Formula	Space group	Theory	Remark	Result	expt.
TmZr2Pt2AgSn3	P3m1	DFT-HSE06	4f levels left out	computed direct gap Eg^dir 1.55 eV; computed SOC-corrected band gap 0.57 eV	-
orthorhombic CsNbTeO6	Ima2	DFT-HSE06	-	computed direct gap Eg^dir 4.48 eV; mass per unit volume 5.43 g/cm3; energy relative to the most stable decomposition products -85 meV atom⁻¹	-
triclinic C7H7N3OS	P-1	r2SCAN+rVV10	-	computed direct gap Eg^dir 2.95 eV	-
monoclinic KThSb2Se6	P2_1/c	DFT-HSE06	-	computed direct gap Eg^dir 1.51 eV; computed SOC-corrected band gap 1.09 eV; computed spin-orbit-corrected direct band-gap energy 1.47 eV	-
monoclinic TlCoVCl6	C2	DFT-HSE06	-	computed direct gap Eg^dir 2.78 eV; computed SOC-corrected band gap 2.73 eV	-
monoclinic Na2Cu2SnS4	C2/m	DFT-HSE06	-	computed direct gap Eg^dir 0.48 eV; computed SOC-corrected band gap 0.48 eV; computed spin-orbit-corrected direct band-gap energy 0.48 eV	-
orthorhombic BaNb2Xe5F22	Fmmm	DFT-HSE06	-	computed direct gap Eg^dir 4.93 eV; computed SOC-corrected band gap 4.59 eV; computed spin-orbit-corrected direct band-gap energy 4.72 eV	-
Bi2O3	P63mc	DFT-HSE06	-	computed direct gap Eg^dir 2.70 eV; computed SOC-corrected band gap 2.30 eV; computed spin-orbit-corrected direct band-gap energy 2.53 eV	Bi2O3 (α, monoclinic, P21/c): band gap = 2.8 eV; Bi2O3 (β, tetragonal, P-421c): band gap = 2.58 eV